{"formula": "CoTi₂S₄", "sg": "#12", "xc": "r²SCAN", "convex hull distance ΔE_hull [meV per atom]": 0.0, "cohesion energy [eV atom⁻¹]": 5.04, "electronic DOS g(EF) [per eV per atom]": 0.38, "bare Sommerfeld coefficient [mJ/(mol K²)]": 6.23, "mass density [g/cc]": 4.12}
{"formula": "Ta₅W₄", "sg": "#139", "xc": "r²SCAN", "convex hull distance ΔE_hull [meV per atom]": 8, "cohesion energy [eV atom⁻¹]": 8.05, "electronic DOS g(EF) [per eV per atom]": 0.78, "bare Sommerfeld coefficient [mJ/(mol K²)]": 16.56, "mass density [g/cc]": 17.82, "ΔHf (incl. SOC) [eV atom⁻¹]": -0.088}
{"formula": "Y₄PdGe₈", "sg": "#25", "xc": "r²SCAN", "convex hull distance ΔE_hull [meV per atom]": 51, "cohesion energy [eV atom⁻¹]": 4.66, "electronic DOS g(EF) [per eV per atom]": 0.33, "bare Sommerfeld coefficient [mJ/(mol K²)]": 10.0, "mass density [g/cc]": 6.40}
{"formula": "LaRuIrGe2", "sg": "I-4m2", "xc": "r²SCAN", "convex hull distance ΔE_hull [meV per atom]": 0.0, "cohesion energy [eV atom⁻¹]": 5.85, "electronic DOS g(EF) [per eV per atom]": 0.46, "bare Sommerfeld coefficient [mJ/(mol K²)]": 5.45, "mass density [g/cc]": 10.23, "ΔHf (incl. SOC) [eV atom⁻¹]": -0.821}
{"formula": "Hf₃Zn₂Al", "sg": "#123", "xc": "r²SCAN", "convex hull distance ΔE_hull [meV per atom]": 70, "cohesion energy [eV atom⁻¹]": 4.53, "electronic DOS g(EF) [per eV per atom]": 0.55, "bare Sommerfeld coefficient [mJ/(mol K²)]": 7.80, "mass density [g/cc]": 10.67, "ΔHf (incl. SOC) [eV atom⁻¹]": -0.260}
{"formula": "SrRuIn₄", "sg": "#51", "xc": "r²SCAN", "convex hull distance ΔE_hull [meV per atom]": 70, "cohesion energy [eV atom⁻¹]": 3.30, "electronic DOS g(EF) [per eV per atom]": 0.61, "bare Sommerfeld coefficient [mJ/(mol K²)]": 8.58, "mass density [g/cc]": 7.36}
{"formula": "SrAu₃Sn₃", "sg": "#59", "xc": "r²SCAN", "convex hull distance ΔE_hull [meV per atom]": 26, "cohesion energy [eV atom⁻¹]": 3.55, "electronic DOS g(EF) [per eV per atom]": 0.32, "bare Sommerfeld coefficient [mJ/(mol K²)]": 5.25, "mass density [g/cc]": 10.19, "ΔHf (incl. SOC) [eV atom⁻¹]": -0.435}
{"formula": "Co₂BeGe", "sg": "#225", "xc": "r²SCAN", "convex hull distance ΔE_hull [meV per atom]": 0.0, "cohesion energy [eV atom⁻¹]": 4.47, "electronic DOS g(EF) [per eV per atom]": 0.29, "bare Sommerfeld coefficient [mJ/(mol K²)]": 2.72, "mass density [g/cc]": 8.17}
{"formula": "CaAg9In2", "sg": "R-3m", "xc": "r²SCAN", "convex hull distance ΔE_hull [meV per atom]": 78, "cohesion energy [eV atom⁻¹]": 2.80, "electronic DOS g(EF) [per eV per atom]": 0.29, "bare Sommerfeld coefficient [mJ/(mol K²)]": 8.2, "mass density [g/cc]": 8.48}
{"formula": "Gd2CoGa8", "sg": "P4/mmm", "xc": "r²SCAN", "convex hull distance ΔE_hull [meV per atom]": 23, "cohesion energy [eV atom⁻¹]": 3.69, "electronic DOS g(EF) [per eV per atom]": 0.35, "bare Sommerfeld coefficient [mJ/(mol K²)]": 9.0, "mass density [g/cc]": 7.84}
{"formula": "ScMnPd2", "sg": "P4/mmm", "xc": "r²SCAN", "convex hull distance ΔE_hull [meV per atom]": 14, "cohesion energy [eV atom⁻¹]": 4.58, "electronic DOS g(EF) [per eV per atom]": 0.50, "bare Sommerfeld coefficient [mJ/(mol K²)]": 4.72, "mass density [g/cc]": 8.06}
{"formula": "Ra₄SbBr₄", "sg": "#12", "xc": "r2SCAN+rVV10", "convex hull distance ΔE_hull [meV per atom]": 100, "cohesion energy [eV atom⁻¹]": 3.62, "electronic DOS g(EF) [per eV per atom]": 0.43, "bare Sommerfeld coefficient [mJ/(mol K²)]": 9.18, "mass density [g/cc]": 5.38, "ΔHf (incl. SOC) [eV atom⁻¹]": -1.904}
{"formula": "MnCu₂Zn", "sg": "#31", "xc": "r²SCAN", "convex hull distance ΔE_hull [meV per atom]": 34, "cohesion energy [eV atom⁻¹]": 3.19, "electronic DOS g(EF) [per eV per atom]": 0.32, "bare Sommerfeld coefficient [mJ/(mol K²)]": 2.96, "mass density [g/cc]": 8.02}
{"formula": "Y₁₁Pt₄Ga₉", "sg": "#65", "xc": "r²SCAN", "convex hull distance ΔE_hull [meV per atom]": 80, "cohesion energy [eV atom⁻¹]": 4.79, "electronic DOS g(EF) [per eV per atom]": 0.48, "bare Sommerfeld coefficient [mJ/(mol K²)]": 26.9, "mass density [g/cc]": 7.46, "ΔHf (incl. SOC) [eV atom⁻¹]": -0.884}
{"formula": "SrIr₂Ga₂B", "sg": "#123", "xc": "r²SCAN", "convex hull distance ΔE_hull [meV per atom]": 81, "cohesion energy [eV atom⁻¹]": 5.23, "electronic DOS g(EF) [per eV per atom]": 0.48, "bare Sommerfeld coefficient [mJ/(mol K²)]": 6.72, "mass density [g/cc]": 10.21, "ΔHf (incl. SOC) [eV atom⁻¹]": -0.560}
{"formula": "Sr₂Pd₄GaSn₃", "sg": "#115", "xc": "r²SCAN", "convex hull distance ΔE_hull [meV per atom]": 26, "cohesion energy [eV atom⁻¹]": 4.00, "electronic DOS g(EF) [per eV per atom]": 0.51, "bare Sommerfeld coefficient [mJ/(mol K²)]": 12.0, "mass density [g/cc]": 7.57, "ΔHf (incl. SOC) [eV atom⁻¹]": -0.731}
{"formula": "Na₂RhP₂", "sg": "#127", "xc": "r²SCAN", "convex hull distance ΔE_hull [meV per atom]": 0.0, "cohesion energy [eV atom⁻¹]": 3.57, "electronic DOS g(EF) [per eV per atom]": 0.22, "bare Sommerfeld coefficient [mJ/(mol K²)]": 2.65, "mass density [g/cc]": 4.11}
{"formula": "Y3Ir2PtIn2Sn", "sg": "Amm2", "xc": "r²SCAN", "convex hull distance ΔE_hull [meV per atom]": 20, "cohesion energy [eV atom⁻¹]": 5.41, "electronic DOS g(EF) [per eV per atom]": 0.72, "bare Sommerfeld coefficient [mJ/(mol K²)]": 15.30, "mass density [g/cc]": 10.34, "ΔHf (incl. SOC) [eV atom⁻¹]": -0.916}
{"formula": "CaScPd₂As₂", "sg": "#194", "xc": "r²SCAN", "convex hull distance ΔE_hull [meV per atom]": 48, "cohesion energy [eV atom⁻¹]": 4.43, "electronic DOS g(EF) [per eV per atom]": 0.30, "bare Sommerfeld coefficient [mJ/(mol K²)]": 4.20, "mass density [g/cc]": 6.48}
{"formula": "Mo₂Rh₆Pt", "sg": "#12", "xc": "r²SCAN", "convex hull distance ΔE_hull [meV per atom]": 58, "cohesion energy [eV atom⁻¹]": 5.71, "electronic DOS g(EF) [per eV per atom]": 0.89, "bare Sommerfeld coefficient [mJ/(mol K²)]": 18.90, "mass density [g/cc]": 13.05, "ΔHf (incl. SOC) [eV atom⁻¹]": -0.197}
{"formula": "Ca₄Pt₂Zn₃", "sg": "#12", "xc": "r²SCAN", "convex hull distance ΔE_hull [meV per atom]": 57, "cohesion energy [eV atom⁻¹]": 3.29, "electronic DOS g(EF) [per eV per atom]": 0.47, "bare Sommerfeld coefficient [mJ/(mol K²)]": 9.99, "mass density [g/cc]": 5.83, "ΔHf (incl. SOC) [eV atom⁻¹]": -0.598}
{"formula": "Ni3Ir2Zn2", "sg": "C2/m", "xc": "r²SCAN", "convex hull distance ΔE_hull [meV per atom]": 69, "cohesion energy [eV atom⁻¹]": 4.54, "electronic DOS g(EF) [per eV per atom]": 0.76, "bare Sommerfeld coefficient [mJ/(mol K²)]": 12.46, "mass density [g/cc]": 13.2, "ΔHf (incl. SOC) [eV atom⁻¹]": -0.092}
{"formula": "Ba₄Y₂Cu₅O₁₄", "sg": "#8", "xc": "r²SCAN", "convex hull distance ΔE_hull [meV per atom]": 66, "cohesion energy [eV atom⁻¹]": 5.08, "electronic DOS g(EF) [per eV per atom]": 0.33, "bare Sommerfeld coefficient [mJ/(mol K²)]": 19.5, "mass density [g/cc]": 6.09}
{"formula": "La₅Cu₂Sb", "sg": "#140", "xc": "r²SCAN", "convex hull distance ΔE_hull [meV per atom]": 44, "cohesion energy [eV atom⁻¹]": 4.19, "electronic DOS g(EF) [per eV per atom]": 0.96, "bare Sommerfeld coefficient [mJ/(mol K²)]": 18.08, "mass density [g/cc]": 6.66, "ΔHf (incl. SOC) [eV atom⁻¹]": -0.447}
{"formula": "Y₄Sn₂N", "sg": "#139", "xc": "r²SCAN", "convex hull distance ΔE_hull [meV per atom]": 40, "cohesion energy [eV atom⁻¹]": 5.12, "electronic DOS g(EF) [per eV per atom]": 0.75, "bare Sommerfeld coefficient [mJ/(mol K²)]": 12.46, "mass density [g/cc]": 5.73, "ΔHf (incl. SOC) [eV atom⁻¹]": -1.148}
{"formula": "Ca₃Cu₄Zn₄", "sg": "#217", "xc": "r²SCAN", "convex hull distance ΔE_hull [meV per atom]": 26, "cohesion energy [eV atom⁻¹]": 2.72, "electronic DOS g(EF) [per eV per atom]": 0.37, "bare Sommerfeld coefficient [mJ/(mol K²)]": 9.7, "mass density [g/cc]": 5.07}
{"formula": "TbCo₃Ga₂", "sg": "#191", "xc": "r²SCAN", "convex hull distance ΔE_hull [meV per atom]": 72, "electronic DOS g(EF) [per eV per atom]": 0.57, "bare Sommerfeld coefficient [mJ/(mol K²)]": 8.04, "mass density [g/cc]": 8.90, "M_tot (excl. 4f) [μB per formula unit]": 0.00}
{"formula": "Ti₅WPd₄", "sg": "#123", "xc": "r²SCAN", "convex hull distance ΔE_hull [meV per atom]": 57, "cohesion energy [eV atom⁻¹]": 5.20, "electronic DOS g(EF) [per eV per atom]": 0.88, "bare Sommerfeld coefficient [mJ/(mol K²)]": 20.7, "mass density [g/cc]": 8.91, "ΔHf (incl. SOC) [eV atom⁻¹]": -0.413}
{"formula": "La₂Pt₄Ga₃", "sg": "#64", "xc": "r²SCAN", "convex hull distance ΔE_hull [meV per atom]": 46, "cohesion energy [eV atom⁻¹]": 5.39, "electronic DOS g(EF) [per eV per atom]": 0.50, "bare Sommerfeld coefficient [mJ/(mol K²)]": 10.53, "mass density [g/cc]": 12.23, "ΔHf (incl. SOC) [eV atom⁻¹]": -1.024}
{"formula": "LaNi₃Pd₂", "sg": "#191", "xc": "r²SCAN", "convex hull distance ΔE_hull [meV per atom]": 87, "cohesion energy [eV atom⁻¹]": 4.70, "electronic DOS g(EF) [per eV per atom]": 0.71, "bare Sommerfeld coefficient [mJ/(mol K²)]": 10.08, "mass density [g/cc]": 9.15}
{"formula": "Fe₂Ni₈B", "sg": "#71", "xc": "r²SCAN", "convex hull distance ΔE_hull [meV per atom]": 122, "cohesion energy [eV atom⁻¹]": 4.85, "electronic DOS g(EF) [per eV per atom]": 0.63, "bare Sommerfeld coefficient [mJ/(mol K²)]": 16.4, "mass density [g/cc]": 8.52}
{"formula": "La₄BiSb₂Se", "sg": "#10", "xc": "r2SCAN+rVV10", "convex hull distance ΔE_hull [meV per atom]": 10, "cohesion energy [eV atom⁻¹]": 5.12, "electronic DOS g(EF) [per eV per atom]": 0.30, "bare Sommerfeld coefficient [mJ/(mol K²)]": 5.60, "mass density [g/cc]": 6.73, "ΔHf (incl. SOC) [eV atom⁻¹]": -1.653}